First-principles data

Within r²SCAN+rVV10, monoclinic RbVPS5 (C2/m) is found to have an E_hull of 0.0 meV per atom, a cohesive energy (E_coh) of 4.01 eV per atom and a crystal density of 2.76 g/cm3. Within r²SCAN+rVV10, hexagonal Y3SnN2 (P63/mmc) is found to have a volume of 18.5 Å3/atom. Within r²SCAN with HSE06 band edges, diamond (111) covered by V (remark: this method failed its lab check) is found to have an electron barrier height of 4.37 eV and a hole barrier height of 0.93 eV. MnCoNiGe (F-43m) was studied in r²SCAN, where its interband imaginary permittivity ε″ at 3 eV equals 14 and its interband imaginary permittivity ε″ at 5 eV equals 9.5. Valence-band holes in monoclinic CaBiCuS3 (P21/m) was studied in r²SCAN + SOC (remark: The undoped crystal's own electrons and holes change the coefficient by 10 μV/K or more up to 10¹⁹ per cm³ at 600 K and up to 10²⁰ at 900 K, and the second set's often at heavier doping and lower temperature too. Those values, of which some even have their sign reversed, hang on the gap, and on giving electrons and holes the same relaxation time. r2SCAN usually makes a gap too narrow. HSE06 gives these bands a gap of 1.22 eV), where its thermopower at 600 K for a doping level of 1e+18 cm⁻³ equals 147 μV K⁻¹, its thermopower at 600 K for a doping level of 1e+19 cm⁻³ equals 460 μV K⁻¹, its thermopower at 600 K for a doping level of 1e+20 cm⁻³ equals 278 μV K⁻¹ and its thermopower at 600 K for a doping level of 1e+21 cm⁻³ equals 61 μV K⁻¹. orthorhombic Au4In3Si (Pmm2) was studied in r²SCAN, where its Si-site Vzz equals 1.54 ×10²¹ V/m². Within HSE06, the Bi-Bi pair (Bi_Ge–Bi_Ge) in Ge (remark: shallow levels aren't counted) is found to have a max. stable charge state of 2 e and a q_min (most negative stable charge) of 0 e. Within PBEsol, monoclinic PbHg2TeSSe (P21) is found to have a crystal density of 7.652 g/cm3, a mean nearest-neighbor separation of 2.653 Å, an a-axis length of 6.992 Å, a length of lattice vector b of 6.979 Å, a c-axis length of 8.282 Å and an interaxial angle β in the conventional cell of 114.5 deg. trigonal Rb3Eu(PO4)2 (P-3m1) was studied in r²SCAN, where its E_hull equals 0.0 meV per atom, its cohesive energy (E_coh) equals 5.08 eV per atom and its crystal density equals 4.27 g/cm3. Ruddlesden–Popper KLaTiO4 was studied in r²SCAN shifted to the HSE06 gap, where its RI at 589 nm (polarization ⊥ c) equals 2.02 and its n (E ∥ c, λ = 589 nm) equals 2.09. Within evGW@r²SCAN, tetragonal SrC2 (P42/mnm) is found to have a computed Eg of 4.90 eV. Within HSE06, tetragonal AuAg4 (I4/m) is found to have a formation energy of -0.04 eV per atom. MoSi2 on CdSe(000-1) was studied in r²SCAN with HSE06 band edges (remark: this method failed a lab check: a barrier's change between two contacts on one III–V crystal; this method failed a lab check: a barrier's change between two nitrides or other such compounds on Si or Ge), where its electron barrier height equals 0.173 eV and its hole barrier height equals 1.24 eV. Within r²SCAN+U+rVV10, monoclinic CuSeCl5 (C2) is found to have an energy relative to the most stable decomposition products of 100 meV per atom. tetragonal HfRh8 (I4/mmm) was studied in r²SCAN, where its N(EF) with SOC equals 1.11 per eV per atom and its cohesive energy with SOC equals 5.63 eV per atom. Within r²SCAN, orthorhombic Sr2Co5B4 (Fmmm) is found to have a shortest Co–B distance of 2.00 Å and a shortest Sr–B distance of 2.89 Å.